Simulation summary

Q: What does r2SCAN+rVV10 give for KPb2SbTe4 (space group #160)?
A: The density is 6.45 g/cm³, the energy above competing phases is 4 meV/atom and the cohesive energy is 3.04 eV/atom.

Task: estimate the GGA-PBE result for ThCr2Si2-type LaCo2P2 (space group I4/mmm).
Answer: density 6.61 g/cm³, energy above competing phases -26 meV/atom, cohesive energy 5.26 eV/atom and states at Fermi level 0.68 per eV per atom

Q: What does r²SCAN give for RhZrNb2Se6 (space group #182)?
A: The density is 6.86 g/cm³, the cohesive energy is 4.95 eV/atom and the states at Fermi level is 0.50 per eV per atom.

Task: estimate the r2SCAN+rVV10 result for Zr4C2NH (space group #166).
Answer: density 6.66 g/cm³, energy above competing phases 83 meV/atom, cohesive energy 6.98 eV/atom and states at Fermi level 0.41 per eV per atom

Q: What does r²SCAN give for Ru3As2P4 (space group #58)?
A: The density is 6.95 g/cm³, the energy above competing phases is 8 meV/atom and the cohesive energy is 4.84 eV/atom.

Q: What does r²SCAN give for KAgBi2Se4 (space group #166)?
A: The density is 6.62 g/cm³, the energy above competing phases is 6 meV/atom and the cohesive energy is 2.92 eV/atom.

Task: estimate the r²SCAN result for Ce2YScO6 (space group #14).
Answer: density 6.02 g/cm³, energy above competing phases 32 meV/atom and cohesive energy 7.06 eV/atom

Q: What does r²SCAN give for EuB2O3F2 (space group #147)?
A: The density is 4.89 g/cm³, the energy above competing phases is 81 meV/atom and the cohesive energy is 6.19 eV/atom.

Q: What does r²SCAN give for La3Pd4Si4 (space group #71)?
A: The density is 7.02 g/cm³, the energy above competing phases is 0 meV/atom, the cohesive energy is 5.25 eV/atom and the states at Fermi level is 0.68 per eV per atom.

Task: estimate the GGA-PBE result for AgAlSi2S6 (space group #122).
Answer: density 2.80 g/cm³, energy above competing phases 31 meV/atom and cohesive energy 4.03 eV/atom

Q: What does r²SCAN give for Zr2Be2I (space group #187)?
A: The density is 6.00 g/cm³, the energy above competing phases is 70 meV/atom, the cohesive energy is 4.45 eV/atom and the states at Fermi level is 0.70 per eV per atom.

Q: What does GGA-PBE give for Li2ReN3 (space group #36)?
A: The density is 5.32 g/cm³, the energy above competing phases is 38 meV/atom and the cohesive energy is 4.90 eV/atom.

Q: What does GGA-PBE give for LiNiVF6 (space group #102)?
A: The density is 3.78 g/cm³ and the cohesive energy is 4.59 eV/atom.

Q: What does r²SCAN give for MnFe2Se4 (space group I222)?
A: The density is 4.48 g/cm³ and the cohesive energy is 3.77 eV/atom.

When InN (P63mc) is measured, the density is 6.88 g/cm³ (wurtzite, 300 K) and a = 3.54, c = 5.71 Å (wurtzite).
Q: What does GGA-PBEsol give for indium(III) nitride?
A: The density is 6.900 g/cm³, the mean distance to the nearest neighbour is 2.157 Å, the lattice constant a is 3.539 Å, the lattice constant c is 5.717 Å and the mean distance from the N site to its 4 nearest neighbours is 2.159 Å.

Q: What does r²SCAN give for Ca2TiS4 (space group #65)?
A: The density is 2.54 g/cm³ and the cohesive energy is 4.94 eV/atom.

Q: What does r2SCAN+rVV10 give for NaTlB2S6 (space group P-1)?
A: The density is 3.57 g/cm³, the energy above competing phases is 22 meV/atom and the cohesive energy is 4.03 eV/atom.

Q: What does r2SCAN+rVV10 give for K2AgAsSe4 (space group #70)?
A: The density is 4.12 g/cm³ and the cohesive energy is 3.03 eV/atom.

Q: What does r²SCAN give for Ca2PtO4 (space group #55)?
A: The density is 6.42 g/cm³, the energy above competing phases is -8 meV/atom and the cohesive energy is 5.24 eV/atom.

Task: estimate the r²SCAN result for KBi2Te3 (space group #164).
Answer: density 6.34 g/cm³, energy above competing phases 94 meV/atom, cohesive energy 2.51 eV/atom and states at Fermi level 0.46 per eV per atom

Task: estimate the r²SCAN result for CaAuAs (space group #189).
Answer: density 8.20 g/cm³, energy above competing phases 67 meV/atom, cohesive energy 3.72 eV/atom and states at Fermi level 0.03 per eV per atom

When SrPd2 (Fd-3m) is measured, the density is 8.474 g/cm³ (Cu2Mg type (C15)) and a = 7.81 Å (MgCu2 type).
Task: estimate the r²SCAN result for cubic Laves phase SrPd2 (space group Fd-3m).
Answer: density 8.231 g/cm³, mean distance to the nearest neighbour 2.937 Å, lattice constant a 7.856 Å and mean distance from the Pd site to its 6 nearest neighbours 2.778 Å

Experiment gives K2TiCl6 (Fm-3m) a density of 2.4 g/cm³ (298 K).
Q: What does r2SCAN+rVV10 give for vacancy-ordered double perovskite potassium hexachlorotitanate (space group #225)?
A: The density is 2.48 g/cm³, the energy above competing phases is -80 meV/atom and the cohesive energy is 3.78 eV/atom.

Q: What does r2SCAN+rVV10 give for Mo2O6·H2O (space group #2)?
A: The density is 4.25 g/cm³, the energy above competing phases is 0 meV/atom and the cohesive energy is 5.15 eV/atom.